When Tl5SbS4Cl2 (Amm2) is calculated with r2SCAN+rVV10, the effective hole mass parallel to a is 0.35 m₀, the hole effective mass along b is 0.76 m₀ and the mh* (∥ c) is 0.97 m₀.

We ran HSE06+SOC on WMo3Se4S4 (P3m1) and found that its σaa/τ at zero doping and T = 600 K is 0.0012 ×10¹⁸ per Ω m s and its σaa/τ at zero doping and T = 900 K is 0.038 ×10¹⁸ per Ω m s.

We ran DFT (r2SCAN) on TiNi2Zn (Fm-3m) and found that its Ni–Zn nearest-neighbor distance is 2.52 Å and its Ti–Ni nearest-neighbor distance is 2.52 Å.

We ran DFT (r2SCAN) on Ca2Ni3 (Immm) and found that its interband ε2 at 3 eV is 9.2 and its interband ε2 at 5 eV is 4.8.

We ran DFT (r2SCAN) on SrPt3Al2 (P6/mmm) and found that its color coordinate L* is 85, its a* value is -1, its CIE 1976 b* coordinate is 1 and its chroma (C*ab) is 2.

We ran DFT (r2SCAN) on Mg2AuGa (P21/m) and found that its unscreened plasma frequency is 6.41 eV, its rms band velocity at the Fermi level is 9.45 ×10⁵ m/s, its interconnect figure of merit ρλ is 12.0 ×10⁻¹⁶ Ω m², its ωp,min is 5.08 eV, its maximum Drude plasma frequency is 7.30 eV and its ρ × λ (best axis) is 9.50 ×10⁻¹⁶ Ω m².

We ran r2SCAN+rVV10 on Cd2Zn2TeSe3 (C2) (at 300 K) and found that its lattice contribution to the thermal conductivity parallel to a is 4.7 W/mK, its κL,b is 4.8 W/mK and its lattice thermal conductivity along [001] is 4.8 W/mK.

When Pd2InHf (Cmmm) is calculated with hybrid DFT (HSE06), the mean atomic volume is 18.2 A^3/atom.

We ran r2SCAN with HSE06 band edges on Li on Ca's site in CaMgSe2 (R-3m) (in the growth that favours it most) (remark: further charges may be stable) and found that its E_form (EF at midgap) is -0.61 eV.

We ran hybrid DFT (HSE06) on a Si atom occupying an As lattice site (SiAs) in BaPt2As2 (I4/mmm) (1 in 10) and found that its average DOS within approximately ±0.4 eV of the Fermi level is 0.367 states/eV per atom.

We ran DFT (PBEsol) on CuGaSeS (P-4) and found that its electron effective mass is 0.08 m₀.

We ran DFT (r2SCAN) on ZnS (P3m1) and found that its high-frequency dielectric constant is 5.41, its ε0 − ε∞ is 3.07, its RI is 2.33, its birefringence is 0.009, its sub-bandgap reflectance is 0.159 and its electronic polarizability αe is 5.56 Å³ per formula unit. Experiment gives ZnS (phase not stated) an electronic permittivity of 5.13 (square of refractive index). Experiment gives ZnS (wurtzite, P63mc) a size of the birefringence of 0.004 (single crystal, at 1400 nm). Experiment gives ZnS (zincblende, F-43m) a refractive index of 2.25 (at 10600 nm).